{"formula": "triclinic BaAg₂CuV₂O₈", "sg": "P-1, No. 2", "xc": "r2SCAN", "elastic stiffness C44 [GPa]": 14.2, "elastic stiffness C55 [GPa]": 36.5, "elastic stiffness C66 [GPa]": 27.9, "elastic stiffness C14 [GPa]": 6.1, "elastic stiffness C15 [GPa]": 4.2, "elastic stiffness C16 [GPa]": -2.8}
{"formula": "LuAlB4", "sg": "Cmmm", "xc": "r2SCAN", "absorptive part of the interband relative permittivity at 0.5 eV": 67, "absorptive part of the interband relative permittivity at 0.75 eV": 38, "absorptive part of the interband relative permittivity at 1 eV": 21, "absorptive part of the interband relative permittivity at 1.25 eV": 15, "absorptive part of the interband relative permittivity at 1.5 eV": 14, "absorptive part of the interband relative permittivity at 2 eV": 11}